Computed values

[r2SCAN] tetragonal RhAu4 (I4/m): electric field gradient Vzz at Rh = 2.07 ×10²¹ V/m², asymmetry parameter η of the Rh EFG tensor = 0.00
[r2SCAN+rVV10] tetragonal Fr2KTaPo4 (I-42m): electric field gradient Vzz at Ta = -0.18 ×10²¹ V/m², asymmetry parameter η of the Ta EFG tensor = 0.00, magnitude of the Ta quadrupole coupling constant = 13.8 MHz, highest NQR transition frequency for Ta = 2.96 MHz, electric field gradient Vzz at Po = 8.77 ×10²¹ V/m², asymmetry parameter η of the Po EFG tensor = 0.30
[r2SCAN] orthorhombic Ba7Tl3O2 (Cmmm): electric field gradient Vzz at O = -0.43 ×10²¹ V/m², asymmetry parameter η of the O EFG tensor = 0.57, magnitude of the O quadrupole coupling constant = 0.267 MHz, highest NQR transition frequency for O = 0.076 MHz
[r2SCAN] monoclinic IrPd2Ga8 (C2/m): electric field gradient Vzz at Pd = -1.07 ×10²¹ V/m², magnitude of the Pd quadrupole coupling constant = 17.1 MHz, highest NQR transition frequency for Pd = 5.13 MHz
[r2SCAN] V4Cr2Ga3N3 (C2/c): electric field gradient Vzz at Cr = -0.92 ×10²¹ V/m², asymmetry parameter η of the Cr EFG tensor = 0.47, magnitude of the Cr quadrupole coupling constant = 3.34 MHz, highest NQR transition frequency for Cr = 1.73 MHz
[r2SCAN] tetragonal LaAu3Ga4 (P4/mmm): electric field gradient Vzz at La = 10.8 ×10²¹ V/m², asymmetry parameter η of the La EFG tensor = 0.00, magnitude of the La quadrupole coupling constant = 53.9 MHz, highest NQR transition frequency for La = 11.6 MHz, electric field gradient Vzz at Ga = -2.60 ×10²¹ V/m², asymmetry parameter η of the Ga EFG tensor = 0.16
[r2SCAN] SrAg3In (Cm): electric field gradient Vzz at Sr = 3.49 ×10²¹ V/m², asymmetry parameter η of the Sr EFG tensor = 0.74, magnitude of the Sr quadrupole coupling constant = 25.7 MHz, highest NQR transition frequency for Sr = 4.10 MHz, electric field gradient Vzz at In = -8.76 ×10²¹ V/m², asymmetry parameter η of the In EFG tensor = 0.59
[r2SCAN] tetragonal La2Rh4ZnGe3 (P-4m2): electric field gradient Vzz at La = -3.45 ×10²¹ V/m², asymmetry parameter η of the La EFG tensor = 0.38, magnitude of the La quadrupole coupling constant = 17.2 MHz, highest NQR transition frequency for La = 3.63 MHz, electric field gradient Vzz at Zn = 1.71 ×10²¹ V/m², asymmetry parameter η of the Zn EFG tensor = 0.00
[r2SCAN] Na2HBO2 (Cmcm): electric field gradient Vzz at O = -6.29 ×10²¹ V/m², asymmetry parameter η of the O EFG tensor = 0.32, magnitude of the O quadrupole coupling constant = 3.89 MHz, highest NQR transition frequency for O = 1.15 MHz
[r2SCAN] tetragonal SrMgCuSi2 (I-4m2): electric field gradient Vzz at Si = -2.48 ×10²¹ V/m², asymmetry parameter η of the Si EFG tensor = 0.23
[r2SCAN+U] rhombohedral Li2Fe3PtO8 (R-3m): electric field gradient Vzz at Li = 0.00 ×10²¹ V/m², electric field gradient Vzz at Fe = -3.02 ×10²¹ V/m², asymmetry parameter η of the Fe EFG tensor = 0.62
[r2SCAN] tetragonal Ru2ZrGa (P4/mmm): electric field gradient Vzz at Ru = -4.75 ×10²¹ V/m², asymmetry parameter η of the Ru EFG tensor = 0.00, magnitude of the Ru quadrupole coupling constant = 52.9 MHz, highest NQR transition frequency for Ru = 15.9 MHz, electric field gradient Vzz at Zr = 0.44 ×10²¹ V/m², asymmetry parameter η of the Zr EFG tensor = 0.00
[r2SCAN] orthorhombic V4Si2N (Pbam): electric field gradient Vzz at Si = -4.33 ×10²¹ V/m², asymmetry parameter η of the Si EFG tensor = 0.58, electric field gradient Vzz at N = -0.30 ×10²¹ V/m², asymmetry parameter η of the N EFG tensor = 0.45, magnitude of the N quadrupole coupling constant = 0.146 MHz, highest NQR transition frequency for N = 0.126 MHz
[r2SCAN] monoclinic CdTa(BF4)F6 (P21/c): electric field gradient Vzz at B = 0.082 ×10²¹ V/m², asymmetry parameter η of the B EFG tensor = 0.65, magnitude of the B quadrupole coupling constant = 0.081 MHz, highest NQR transition frequency for B = 0.043 MHz
[r2SCAN+rVV10] BaEr2Te4 (Pnma): electric field gradient Vzz at Ba = 1.42 ×10²¹ V/m², asymmetry parameter η of the Ba EFG tensor = 0.34, magnitude of the Ba quadrupole coupling constant = 8.09 MHz, highest NQR transition frequency for Ba = 4.12 MHz
[r2SCAN] MnRhZn6 (P-6m2): electric field gradient Vzz at Mn = 2.48 ×10²¹ V/m², asymmetry parameter η of the Mn EFG tensor = 0.00, magnitude of the Mn quadrupole coupling constant = 19.8 MHz, highest NQR transition frequency for Mn = 5.94 MHz, electric field gradient Vzz at Rh = -1.62 ×10²¹ V/m², asymmetry parameter η of the Rh EFG tensor = 0.00